| crystal | space group | theory | result |
|---|---|---|---|
| monoclinic lithium copper protactinium sulfide LiCuPaS3 | P21/m, No. 11 | HSE06 | computed direct band gap 0.83 eV |
| rhombohedral cesium rubidium cadmium arsenide Cs2Rb2CdAs2 | R-3m, No. 166 | HSE06 | computed direct band gap 1.39 eV; bandgap calculated with spin–orbit coupling (SOC) 1.13 eV |
| orthorhombic KTl2PO4 | Pmn21, No. 31 | HSE06 | computed direct band gap 2.30 eV; bandgap calculated with spin–orbit coupling (SOC) 2.01 eV; computed smallest direct gap including spin–orbit coupling (SOC) 2.23 eV |
| RbCuInBr6 | P1 | HSE06 | computed direct band gap 2.15 eV |